Calculated properties

1. TlNpH2F8 in P-1: DFT-HSE06 theoretical least direct gap 3.37 eV
2. CeZn3As3 in Ama2: DFT-HSE06 theoretical least direct gap 0.78 eV
3. KNa3Ca2Si2S8 in P2: DFT-HSE06 theoretical least direct gap 4.18 eV, density 2.27 g/cm³, energy above competing phases 26 meV/atom
4. C16H16Au2Cl4CuN10 in C2/m: DFT-HSE06 theoretical least direct gap 4.01 eV, theoretical band gap with spin-orbit coupling 4.00 eV